HfIn4C4 in P-3m1 by r2SCAN, with independent particles => film's extinction coefficient k at 365 nm 1.84, film's refractive index n at 365 nm 3.46